| Compound | Space group | System | Functional | Remark | Result |
|---|---|---|---|---|---|
| Y3Zn9Al2 | Immm | (100) surface, ending in Y3Zn9Al2 over Y3Zn9Al2 | DFT (r2SCAN) | - | Al surface-atom displacement along the outward normal, referenced to the slab center -0.01 Å |
| MgSnO₄H₂ | No. 6 | - | hybrid DFT (HSE06) | - | calculated E_g 4.65 eV |
| Al₂S₂Te | No. 12 | - | r2SCAN+D3(BJ) | - | hole effective mass m_h* harmonically averaged over directions 0.365 m₀; Voigt–Reuss–Hill shear modulus 18.57 GPa; VRH Young's modulus 45.94 GPa; Poisson's ratio (Voigt–Reuss–Hill average) 0.237 |
| SrTlSCl | No. 160 | - | r2SCAN+rVV10 | - | m_e* in the ab plane 1.2 m₀; effective mass of electrons along the crystallographic c axis 2.4 m₀ |
| Ti2GeO6 | P-31m | - | DFT (r2SCAN) | - | shear elastic modulus 142 GPa; modulus of elasticity 357 GPa |
| scheelite-type yttrium chromate(V) | - | - | hybrid DFT (HSE06) | - | calculated lowest direct bandgap 2.61 eV |
| intermetallic Sc₃IrGa₃ | No. 12 | - | DFT (r2SCAN) | - | nearest-neighbour bond length d(Ir–Ga) 2.46 Å; Ga–Ga nearest-neighbor distance 2.52 Å; nearest-neighbour bond length d(Sc–Ir) 2.79 Å; nearest-neighbour bond length d(Sc–Ga) 2.85 Å |
| gallium aluminum antimonide Ga₂AlSb₃ | No. 119 | - | r2SCAN + SOC | The undoped crystal's own electrons and holes change the coefficient by 10 μV/K or more up to 10¹⁹ per cm³ at 900 K, and the second set's often at heavier doping and lower temperature too. Those values hang on the gap, and on giving electrons and holes the same relaxation time. r2SCAN usually makes a gap too narrow. HSE06 gives these bands a gap of 0.96 eV | Seebeck coefficient at zero doping and 600 K with 1/τ(E) ∝ DOS(E) -431 μV/K; Seebeck coefficient at zero doping and 900 K with 1/τ(E) ∝ DOS(E) -226 μV/K |
| GaZnAsS | No. 160 | +0.8% (0001) biaxial strain | hybrid DFT (HSE06) | - | a-axis lattice constant 3.973 Å; cell length c 19.17 Å; ρ 4.603 g/cm^3; average nearest-neighbor distance ⟨d_NN⟩ 2.389 Å; smallest first-neighbour distance of arsenic 2.429 Å; maximum distance from As to its first-shell neighbors 2.450 Å |
| BaB₆ (barium hexaboride) | No. 221 | (110) surface | DFT (r2SCAN) | - | surface formation energy 2.27 J m-2 |
| InAl5As5Sb | Cm | - | DFT (r2SCAN) | - | calculated min. direct gap 1.468 eV |
| barium magnesium tungsten fluoride BaMgWF₇ | No. 14 | - | r2SCAN+U shifted to the HSE06 gap | - | long-wavelength refractive index 1.58; high-frequency dielectric constant 2.50; index of refraction n for 589 nm light 1.59; double refraction at long wavelengths 0.008; birefringence at a wavelength of 589 nm 0.009; Abbe no. 67 |